DFT results

Bi8 O2 Se3 Te1 (Pm) by r²SCAN+D3(BJ) → volume of the unit cell 412.1 Å³, number of formula units Z 1, volume per atom 29.44 Å³
Na2AgBi3S6 (C2/m) by DFT-PBE → volume of the conventional unit cell 572.2 Å³, number of formula units Z 2, volume per atom 23.84 Å³
Ga1 O11 Ti21 (R3m) by DFT-r2SCAN → conventional cell volume (hexagonal axes) 1206 Å³, number of atoms in the cell 99, volume per atom 12.18 Å³
Au4 Pb1 (I4/m) by BEEF-vdW → volume of the unit cell 213.4 Å³, number of atoms in the cell 10
Mg5S2Te3 (I-4m2) by r²SCAN+D4 → conventional cell volume 569.2 Å³, number of formula units Z 2
Al6 As4 P1 Sb1 (P3m1) by GFN1-xTB (tight binding) → cell volume (12 atoms) 265.7 Å³
RaCr2Bi2 (I4/mmm) by DFT-r2SCAN → cell volume (10 atoms) 302.7 Å³, volume per atom 30.27 Å³
Hg2 O1 Rb4 (C2/m) by DFT-r2SCAN → unit cell volume 540.7 Å³, number of atoms in the cell 14
Ag1 Cd1 Cu1 S3 Se1 Sn1 (P1) by HISS → volume of the unit cell (Z = 1) 188.8 Å³, volume per atom 23.60 Å³
B6 Co21 Ge2 (Fm-3m) by DFT-r2SCAN → volume of the conventional unit cell 1119 Å³, number of formula units Z 4
pretulite (ScPO4) by revPBE → volume of the conventional unit cell (24 atoms) 265.7 Å³, volume per atom 11.07 Å³
Ba1 Ge2 Ru1 (P21/m) by DFT-r2SCAN → cell volume 180.4 Å³, number of atoms in the cell 8